DFT results

According to r2SCAN, Sm2OTeF2 in P6_3/m, #176 has a conventional cell volume of 665.6 Å³ and a number of formula units Z of 6.
At the PET-OMAD-S (machine-learned potential) level, Cs2KRbS6 in Cm, #8 shows a conventional cell volume of 602.8 Å³ and a number of formula units Z of 2.
At the LDA level, V3W in P4/mmm, #123 shows a volume of the conventional unit cell of 53.07 Å³ and a number of formula units Z of 1.
At the r2SCAN level, Mg6CuGa2 in P-62m, #189 shows a volume of the unit cell (9 atoms) of 169.7 Å³ and a volume per atom of 18.85 Å³.
At the PBEsol level, GeSi7 in R3m, #160 shows a volume of the conventional unit cell (hexagonal axes) of 488.5 Å³ and a number of atoms in the cell of 24.
According to HSE06, Ag2CdO4 in I4_1/a, #88 has a unit-cell volume of 347.9 Å³, a number of atoms in the cell of 28 and a volume per atom of 12.43 Å³.
According to PBEsol, MnPd3Zn12 in P4/mmm, #123 has a unit cell volume (Z = 1) of 216.3 Å³.
At the PET-OMAD-S (machine-learned potential) level, W8NbMo in P-1, #2 shows a unit cell volume of 158.3 Å³ and a number of atoms in the cell of 10.